Within DFT-r2SCAN, hexagonal intermetallic La3Pt2In3 (P-62m) is found to have an energy above the hull (EAH) of 42 meV/atom, an atomisation energy per atom of 4.75 eV per atom, a D(EF) of 0.65 per eV per atom, a band-structure Sommerfeld coefficient γ_band of 12.32 mJ/(mol K²), a mass per unit volume of 9.03 g/cm^3 and a formation energy E_f calculated with spin–orbit coupling (SOC) of -0.942 eV per atom.
Within r²SCAN+rVV10, a-Ge30As6Te64 (remark: a learned potential made the glass) is found to have a phonon entropy at 300 K of 5.60 k_B per atom and a zero-point energy of 20.8 meV/atom.